Crystal; Method; Interface energy E_int [J/m²]
ZrPd3 contact on Si (100); r2SCAN; 0.66